Simulation summary

Formula & Symmetry & Method & Remark & Result \\
\hline
Ir2P3N & P21 & HSE06 & - & cell volume V (12 atoms) 163.8 Å³; volume per atom 13.65 Å³ \\
orthorhombic In3AsP2 & #36 & PBEsol & - & cell volume V 630.8 Å³; number of formula units Z 4 \\
tetragonal Ta2Te & #129 & LDA & - & cell volume V (Z = 2) 123.6 Å³ \\
rhombohedral KTlO2 & #166 & PBE+D3(BJ) & - & cell volume V (hexagonal axes) 194.2 Å³; number of atoms in the cell 12 \\
tavorite-type LiAl(PO4)F & - & r2SCAN & - & cell volume V 158.1 Å³; number of atoms in the cell 16 \\
orthorhombic Hg2ZnTe3 & #44 & PET-MAD-S 1.6 (machine-learned potential) & - & cell volume V 395.4 Å³; number of formula units Z 2 \\
trigonal In2AgSn & #164 & SevenNet-0 (machine-learned potential) & doubtful: it relaxed to a cell whose proportions differ from the given one's by over 8% & cell volume V 101.0 Å³; number of formula units Z 1 \\
MoSi2-type FeAl2 & #139 & r2SCAN & - & cell volume V 75.90 Å³; number of formula units Z 2; volume per atom 12.65 Å³ \\
Sn2GeSi7 & Imm2 & PBEsol & - & cell volume V 456.2 Å³; number of formula units Z 2 \\
orthorhombic K2CuAuI4 & #42 & r2SCAN+rVV10 & - & cell volume V 1182 Å³; number of formula units Z 4 \\
BaMg(CO3)2 & R-3c & PBE & - & cell volume V (hexagonal axes, 60 atoms) 763.2 Å³ \\
monoclinic WMo3N4 & #12 & PBEsol & - & cell volume V 157.5 Å³; number of formula units Z 2; volume per atom 9.844 Å³ \\
trigonal MgGeN2 (magnesium germanium nitride) & #156 & r2SCAN+D3(BJ) & - & cell volume V (4 atoms) 47.46 Å³ \\
monoclinic NaEuAlNbO6 & #8 & r2SCAN & - & cell volume V (Z = 2) 221.8 Å³ \\
monoclinic Ca3Ni2Ga4 & #12 & PBEsol & - & cell volume V 354.5 Å³; number of formula units Z 2; volume per atom 19.70 Å³ \\
tetragonal Zr2SnTiO8 & #121 & rigid-ion Morse (force field) & - & cell volume V 266.0 Å³; number of formula units Z 2 \\
FeOCl & Pmmn & PET-OMATPES (a learned potential that was trained on r2SCAN), at its own relaxed structure and not DFT's & - & cell volume V (Z = 2) 101.8 Å³ \\
orthorhombic SrIn2Se2S2 & #66 & r2SCAN+rVV10 & - & cell volume V (28 atoms) 764.7 Å³ \\
orthorhombic RbBeCl3 & #36 & r2SCAN-L & - & cell volume V 513.4 Å³; number of atoms in the cell 20 \\
orthorhombic VW2CoB3 & #63 & r2SCAN & - & cell volume V 275.2 Å³; number of formula units Z 4; volume per atom 9.830 Å³ \\
MnMo2Cl6 & P42/mmc & r2SCAN+U & - & cell volume V 451.3 Å³; number of formula units Z 2 \\
trigonal Ba3Mg2Cu2As4 & #164 & SevenNet-l3i5+D3(BJ) (machine-learned potential) & - & cell volume V 279.7 Å³; number of atoms in the cell 11; volume per atom 25.42 Å³ \\
tetragonal Hf2V6O19 & #87 & HSE06 & - & cell volume V (54 atoms) 951.5 Å³; volume per atom 17.62 Å³ \\
zero-dimensional perovskite tetracesium lead hexabromide & #167 & BEEF-vdW & - & cell volume V (hexagonal axes) 3108 Å³; number of atoms in the cell 66; volume per atom 47.09 Å³ \\
monoclinic Li2Cr3NbO8 & #9 & PBE+U & - & cell volume V 593.6 Å³; number of atoms in the cell 56 \\
rhombohedral Sc2YAlO6 & #146 & PBE & - & cell volume V (hexagonal axes, 30 atoms) 353.1 Å³ \\
monoclinic CsNa2YCl6 & #7 & r2SCAN+rVV10 & - & cell volume V (Z = 2) 556.6 Å³; volume per atom 27.83 Å³ \\
tetragonal ordered Ba0.5Sr0.5Te & #123 & PET-OMAD-S (machine-learned potential) & - & cell volume V (4 atoms) 156.9 Å³ \\
anti-CdCl2-type diyttrium carbide & - & r2SCAN & - & cell volume V (hexagonal axes) 208.6 Å³; number of formula units Z 3 \\
cubic perovskite yttrium orthoaluminate & - & r2SCAN & - & cell volume V (5 atoms) 49.87 Å³ \\
monoclinic Cd2(SO4)(OH)2 & #15 & r2SCAN & - & cell volume V (Z = 4) 521.0 Å³; volume per atom 11.84 Å³ \\
trigonal LiCuAl & #156 & r2SCAN & - & cell volume V 118.7 Å³; number of atoms in the cell 9 \\